| Crystal | Symmetry | Functional | Net moment per formula unit [μB] |
|---|---|---|---|
| CCl2NbTi | P3m1 | r2SCAN | 0.00 |